Computed values

r2SCAN+rVV10 gives a (010) slab of monoclinic As2Se3 (Se termination above Se and As) a perpendicular relaxation of the outermost selenium atoms away from the slab's central plane of -0.04 angstrom.

r2SCAN+rVV10 predicts that a (100) slab of tetragonal USbTe (P4/nmm) (USbTe termination above USbTe) has a perpendicular relaxation of the outermost uranium atoms away from the slab's central plane of -0.33 angstrom, a perpendicular relaxation of the outermost antimony atoms away from the slab's central plane of 0.05 angstrom and a perpendicular relaxation of the outermost tellurium atoms away from the slab's central plane of 0.13 angstrom.

DFT-r2SCAN gives a (001) slab of monoclinic NpAsSe (P21/m) (Se termination above Np) a perpendicular relaxation of the outermost selenium atoms away from the slab's central plane of 0.09 angstrom.

DFT-r2SCAN gives a (031) slab of orthorhombic SrFe2OS2 (Pmmn) (a half layer of O termination above 2 S) a perpendicular relaxation of the outermost oxygen atoms away from the slab's central plane of -0.17 angstrom.

DFT-r2SCAN predicts that a (001) slab of tetragonal MgPt5Ge (P4/mmm) (a half layer of Ge termination above 2 Pt) has a perpendicular relaxation of the outermost germanium atoms away from the slab's central plane of -0.31 angstrom.

r2SCAN+rVV10 predicts that a (100) slab of cubic La3Au3Sb4 (I-43d) (a half layer of La2Au2 termination above 2 Sb) has a perpendicular relaxation of the outermost lanthanum atoms away from the slab's central plane of -0.40 angstrom and a perpendicular relaxation of the outermost gold atoms away from the slab's central plane of -0.60 angstrom.

r2SCAN+rVV10 predicts that the (210) surface of rock-salt SrSe (Fm-3m) (ending in half a plane of SrSe over SrSe) has a perpendicular relaxation of the outermost strontium atoms away from the slab's central plane of -0.11 angstrom and a perpendicular relaxation of the outermost selenium atoms away from the slab's central plane of 0.03 angstrom.

r2SCAN+U predicts that a (010) slab of orthorhombic Sr4Mn3O10 (Cmce) (O termination above Sr and Mn) has a perpendicular relaxation of the outermost oxygen atoms away from the slab's central plane of 0.00 angstrom.